Simulation summary

At the harmonic phonons in HSE06 (as a correction to r²SCAN's) level, MoO3 (space group Pbcn) shows a HSE06 vibrational entropy S$_{vib}$ at 298 K of 75.6 J/(mol K), a C$_{V}$ (298 K, harmonic, HSE06) of 71.6 J/(mol K), a HSE06 ratio of the top to the bottom of the first phonon gap (1 if gapless) of 1, a highest zone-centre mode wavenumber from HSE06 neglecting LO/TO splitting of 1081 1/cm, a HSE06 most negative phonon frequency (0 if no imaginary modes) of 0 1/cm and a lowest ω$_{opt}$(Γ) from HSE06 (< 0 if imaginary) of 25 1/cm. Experiment gives MoO3 (Pnma) a standard entropy of 18.68 cal/(mol K) (298 K). Experiment gives MoO3 (orthorhombic, Pnma) a heat capacity of 75 J/(mol K) (298 K). Experiment gives MoO3 (α, orthorhombic, Pnma) a highest zone-centre phonon of 995 cm⁻¹ (powder, Raman-active modes only, Raman scattering).
At the harmonic phonons in HSE06 (as a correction to r²SCAN's, with PBEsol+U's Born charges) level, NiV$_{2}$O$_{6}$ (space group P$\bar{1}$, #2) shows a HSE06 vibrational entropy S$_{vib}$ at 298 K of 153.0 J/(mol K), a C$_{V}$ (298 K, harmonic, HSE06) of 160.2 J/(mol K), a HSE06 ratio of the top to the bottom of the first phonon gap (1 if gapless) of 1.02, a highest zone-centre mode wavenumber from HSE06 neglecting LO/TO splitting of 1063 1/cm, a HSE06 most negative phonon frequency (0 if no imaginary modes) of 0 1/cm and a lowest ω$_{opt}$(Γ) from HSE06 (< 0 if imaginary) of 102 1/cm.